Computed values

At the r2SCAN level, Nb2MnAl3 [P63/mmc] shows a N_4d(EF) of Nb in states/(eV·Nb atom) of 0.78, a N_3d(EF) of Mn in states/(eV·Mn atom) of 0.83 and a N_3p(EF) of Al in states/(eV·Al atom) of 0.14.
According to G₀W₀@r²SCAN, with spin-orbit coupling where it matters, at 300 K, In2GeS [I-42d] has a hole DOS effective mass (G0W0) of 1.72 m_0.